Computed values

Calculations on the (302) face of orthorhombic Ca1 Lu2 O4 (Pnma, #62) with r²SCAN yield a surface formation energy of 1.28 J/m². Calculations on monoclinic La2 Rh1 Sn2 (C2/m, #12) with r²SCAN yield a maximum ρλ over the transport axes of 76.9 ×10⁻¹⁶ Ω m². With r2SCAN+rVV10, we obtain for monoclinic Au2 Po1 S1 (Cm, #8) an imaginary dielectric function ε$_2$ (interband only) at 0.5 eV of 0.00, an imaginary dielectric function ε$_2$ (interband only) at 0.75 eV of 0.01, an imaginary dielectric function ε$_2$ (interband only) at 1 eV of 4.3, an imaginary dielectric function ε$_2$ (interband only) at 1.25 eV of 20, an imaginary dielectric function ε$_2$ (interband only) at 1.5 eV of 24 and an imaginary dielectric function ε$_2$ (interband only) at 2 eV of 19. With r2SCAN+rVV10, we obtain for orthorhombic Hf1 K2 S2 Se1 (Cmcm, #63) a hole effective mass along b of 0.57 m_0, a m$_h$* (∥ c) of 0.70 m_0 and a m*$_h$,a of 9.8 m_0. With r2SCAN+rVV10, we obtain for monoclinic As5 La6 Sb1 (C2/m, #12) a lanthanum 5d density of states at the Fermi energy per eV per lanthanum atom of 0.020, a lanthanum 4f density of states at the Fermi energy per eV per lanthanum atom of 0.007, an antimony 5s density of states at the Fermi energy per eV per antimony atom of 0.00, an antimony 5p density of states at the Fermi energy per eV per antimony atom of 0.044, an arsenic 4s density of states at the Fermi energy per eV per arsenic atom of 0.00 and an arsenic 4p density of states at the Fermi energy per eV per arsenic atom of 0.026. Calculations on positive charge carriers (holes) in monoclinic B1 Ga1 H3 Na1 O10 P2 (C2/c, #15) with HSE06 + spin-orbit coupling (remark: The holes are so heavy that they may hop rather than move in bands, which the calculation assumes) yield a S at carrier concentration 1e+18 cm⁻³ and T = 300 K of 780 μV/K, a S at carrier concentration 1e+19 cm⁻³ and T = 300 K of 581 μV/K, a S at carrier concentration 1e+20 cm⁻³ and T = 300 K of 383 μV/K and a S at carrier concentration 1e+21 cm⁻³ and T = 300 K of 189 μV/K. With GGA-PBEsol, we obtain for a neutral tantalum-site vacancy (V$_{Ta}$) (next to 3 N and 3 O) in monoclinic N1 O2 Sr1 Ta1 (Pm, #6) (periodic cell with 30 atoms) a total magnetization of the cell of 0.999 μ_B and a max. atomic spin moment m$_s$ of 0.244 μ_B. With HSE, we obtain for orthorhombic As1 Sb1 Sn1 Zn1 (I2$_1$2$_1$2$_1$, #24) a calculated bandgap of 0.32 eV. With r²SCAN, we obtain for hexagonal B1 In1 Nb2 (P6$_3$/mmc, #194) a bulk elastic modulus of 153 GPa. Calculations on tetragonal Al2 Au1 Y3 (P4/mmm, #123) with r²SCAN yield a N(E$_F$) including spin-orbit coupling of 0.61 per eV per atom. With r2SCAN+rVV10 with HSE06 band edges, we obtain for a CaF$_2$(110) [Fm-3m]/RbSmO$_2$(10-14) [R-3m] heterostructure (remark: 4f levels left out) a valence band offset of CaF$_2$ with respect to RbSmO$_2$ of -3.31 eV and a conduction band offset of CaF$_2$ with respect to RbSmO$_2$ of 1.30 eV. Calculations on triclinic C$_{12}$H$_{12}$BiBr$_3$N$_2$ (P-1, #2) with r2SCAN+rVV10 yield an energy above the ground-state hull of 172 meV/atom, an atomisation energy per atom of 4.72 eV atom⁻¹, a volumetric mass density of 2.75 g cm⁻³ and a ΔE$_f$ with SOC of -0.134 eV atom⁻¹. Calculations on tetragonal In1 Pd5 S1 (P4/mmm, #123) with r²SCAN yield a spectral reflectance R(λ) at 450 nm of 56 %, a spectral reflectance R(λ) at 550 nm of 56 %, a spectral reflectance R(λ) at 633 nm of 61 % and a spectral reflectance R(λ) at 650 nm of 62 %. With r2SCAN+rVV10, we obtain for monoclinic Pd1 Se2 Te2 (C2/m, #12) an E$_{exf}$ per unit area of 24.0 meV/Å², an exfoliation energy per atom of 100 meV/atom, a N(E$_F$) of the monolayer of 0.46 per eV per atom, a work function W of the 2D sheet of 5.01 eV and a monolayer thickness t (top to bottom atomic plane) of 3.78 Å. With r2SCAN + spin-orbit coupling, we obtain for monoclinic C$_9$H$_{10}$BrNO (Cc, #9) a SOC-induced valence-band spin splitting of 5 meV and an energy separation of the spin-split conduction bands of 0.00 meV. With r2SCAN+U+rVV10, we obtain for monoclinic Br6 Cs1 Mn1 Ti1 (C2, #5) an effective valence band density of states (300 K) of 4.8e+20 per cm³, a splitting between the top valence band and the next same-spin band of 0.48 eV and a magnitude of the VBM offset between spin channels of 1.20 eV. With r²SCAN, we obtain for MnPt4Zn5 (Pmma) (remark: elastically unstable) a stiffness coefficient c$_{44}$ of 67.6 GPa, a stiffness coefficient c$_{55}$ of -28.3 GPa and a stiffness coefficient c$_{66}$ of 72.3 GPa. With r2SCAN+rVV10, we obtain for non-crystalline In$_{19}$Ge$_{13}$Sb$_{19}$Se$_{49}$ (remark: a learned potential made the glass) a specific mass of 5.38 g cm⁻³. Calculations on RbIn2UBr8 (P2/m) with r2SCAN+rVV10 yield an indium 5s density of states at the Fermi energy per eV per indium atom of 0.88, an indium 5p density of states at the Fermi energy per eV per indium atom of 0.073, a uranium 6d density of states at the Fermi energy per eV per uranium atom of 0.12, a uranium 5f density of states at the Fermi energy per eV per uranium atom of 0.45 and a bromine 4p density of states at the Fermi energy per eV per bromine atom of 0.20. Calculations on orthorhombic thallium lead triiodide (Cmcm, #63) with r2SCAN+rVV10 yield a Bader volume averaged over Tl sites of 32.6 Å3, a Bader volume averaged over Pb sites of 26.6 Å3 and a Bader volume averaged over I sites of 48.0 Å3. With r²SCAN, we obtain for tetragonal Cr3 Pd12 Ti1 (P4/mmm, #123) an average Bader charge of Ti of 1.60 e, an average Bader charge of Cr of 1.01 e and an average Bader charge of Pd of -0.39 e. With r²SCAN, we obtain for monoclinic molybdic anhydride (Pc, #7) (remark: signs depend on the cell's orientation) a linear EO (Pockels) coefficient r$_{13}$ of 5.39 pm/V, a linear EO (Pockels) coefficient r$_{53}$ of -4.63 pm/V, a linear EO (Pockels) coefficient r$_{42}$ of -2.64 pm/V and a linear EO (Pockels) coefficient r$_{51}$ of -1.97 pm/V. With r²SCAN, we obtain for triclinic Mg1 Nb4 O10 (P1, #1) (at 600 kelvin) a heat-carrier mean free path (median) of 19 nm, a median group velocity v$_g$ of the heat carriers of 3.6 km s⁻¹ and a median phonon lifetime (heat-carrying modes) of 4.6 ps. Calculations on tetragonal Si1 Ti2 (I4/mcm, #140) with GGA-PBEsol yield a DOS within ~0.4 eV of E$_F$ of 0.664 states/eV per atom. With PBEsol+DMFT, we obtain for tetragonal Al1 Co1 Ir1 Mn1 (P4$_2$22, #93) a calculated bandgap of 0.00 eV. Calculations on monoclinic Ag2 Br6 Cd1 Na2 (C2/m, #12) with r2SCAN+rVV10 shifted to the HSE06 gap yield a photon energy at which the direct absorption coefficient reaches 1 μm⁻¹ of 3.87 eV, a calculated optical absorption onset relative to E$_g$ of 0.66 eV, a photon energy at which the direct absorption coefficient reaches 10 μm⁻¹ of 4.29 eV, a direct contribution to the absorption coefficient at 589 nm of 0.00 per μm and a η$_{max}$ of an ideal 0.5 μm thick solar cell (direct transitions only) of 0.4 %. With r2SCAN+rVV10, we obtain for hexagonal B1 F1 S1 (P6$_3$mc, #186) a bulk elastic modulus of 44 GPa. Calculations on the (10-10) face of hexagonal As3 Rh6 Si1 Sr1 (P-6m2, #187) (top layer Rh, then 2 Rh) with r²SCAN yield a workfunction of 4.70 eV. Calculations on the Na$_3$Sb(10-10) [P6$_3$/mmc]/SrCaSi(001) [Pnma] interface with r2SCAN+rVV10 yield an ideal work of separation of 0.62 J/m², a shortest distance across the interface of 3.03 Å and an interface dipole of -0.34 eV. Calculations on trigonal As2 Ba1 La1 Ni2 (P-3m1, #164) with GGA-PBEsol yield a softest optical mode frequency at q = 0 (negative if unstable) of 72.81 1/cm, a basal-plane ρ$_e$-ph at 300 K of 16.37 uOhm cm, a phonon-limited electrical resistivity ρ$_c$ at 300 K of 347.7 uOhm cm, an EPC constant λ of 0.224 and an electronic mean free path at T = 300 K of 10.67 nm. Calculations on tetragonal Al1 In6 Zr1 (P4/mmm, #123) (fixed MgZrIn$_6$ cell) with HSE yield a calculated bandgap of 0.00 eV. With r2SCAN+rVV10, we obtain for Ca3MgP (P21/m) (remark: metallic, and in good metals electrons carry most of the heat) a ratio of bulk modulus to shear modulus of 1.64, a v$_l$ of 5.49 km s⁻¹, a shear wave velocity of 3.18 km s⁻¹, an average sound velocity of 3.53 km s⁻¹, a θ$_D$ of 338 K and a minimum lattice thermal conductivity κ$_{min}$ of 0.68 W/(m K).